PBEsol+DMFT gives BaV5O8 (P4/m) (on the lattice of BaNb5O8) an electronic specific heat coefficient of 28.85 mJ/(mol K²).
PBEsol+DMFT gives the (1 0 0) face of tetragonal CoTiGe2 (P4/nmm) (thickness t = 3.7 Å) (remark: doubtful: the k-mesh, or the interpolation on it, may be too coarse) an electronic specific heat coefficient of 4.948 mJ/(mol K²).
PBEsol+DMFT gives tetragonal Co5TiGe4 (P4/mmm) an electronic specific heat coefficient of 47.20 mJ/(mol K²).
PBEsol+DMFT predicts that hexagonal RuLi3 (P63/mmc) has an electronic specific heat coefficient of 14.020 mJ/(mol K²).
PBEsol+DMFT predicts that the (1 1 1) face of cubic iron (Fe) (Fm-3m) (thickness t = 5.9 Å) has an electronic specific heat coefficient of 8.112 mJ/(mol K²).
PBEsol+DMFT gives trigonal PtMoSe2Te2 (P-3m1) an electronic specific heat coefficient of 3.102 mJ/(mol K²).
PBEsol+DMFT gives tetragonal PdFeYSi2 (I-4m2) an electronic specific heat coefficient of 13.215 mJ/(mol K²).
PBEsol+DMFT predicts that tetragonal Ni2PtSi3 (P4/mmm) has an electronic specific heat coefficient of 3.900 mJ/(mol K²).
PBEsol+DMFT predicts that rhombohedral ZnAu2PdY4 (R-3m) (+1% [11-20] uniaxial strain) has an electronic specific heat coefficient of 9.664 mJ/(mol K²).
PBEsol+DMFT predicts that TaNi6Sb (P4/mmm) has an electronic specific heat coefficient of 23.336 mJ/(mol K²).
PBEsol+DMFT gives monoclinic Co7Ta2 (C2/m) an electronic specific heat coefficient of 64.728 mJ/(mol K²).
PBEsol+DMFT gives Ca2NiSbO6 (Fm-3m) an electronic specific heat coefficient of 9.12 mJ/(mol K²).